Calculated properties

Compound  Space group  observed  Method  Result
SrCaMg2In2  #164  -  r2SCAN  energy above hull 17 meV/atom; cohesive energy 2.42 eV/atom; states at Fermi level 0.42 per eV per atom; unenhanced Sommerfeld coefficient 6.00 mJ/(mol K²); density 3.86 g/cm³
AlB2-type hafnium diboride (HfB2)  -  cohesive energy = 494 kcal/mol (derived from the formation enthalpy), Sommerfeld coefficient = 0.999 mJ/(mol K²), density = 11.2 g/cm³ (AlB2 type, X-ray density), formation enthalpy = -80 kcal/mol, or -1.16 eV/atom (298 K)  r2SCAN  energy above hull 0.0 meV/atom; cohesive energy 7.32 eV/atom; states at Fermi level 0.09 per eV per atom; unenhanced Sommerfeld coefficient 0.63 mJ/(mol K²); density 11.21 g/cm³; formation energy with spin-orbit coupling -1.070 eV/atom
CoNi2Pd3  #59  -  r2SCAN  energy above hull 91 meV/atom; cohesive energy 4.32 eV/atom; states at Fermi level 0.68 per eV per atom; unenhanced Sommerfeld coefficient 9.60 mJ/(mol K²); density 10.41 g/cm³
YSn5  #59  -  r2SCAN  energy above hull 132 meV/atom; cohesive energy 3.59 eV/atom; states at Fermi level 0.45 per eV per atom; unenhanced Sommerfeld coefficient 6.42 mJ/(mol K²); density 7.16 g/cm³; formation energy with spin-orbit coupling -0.186 eV/atom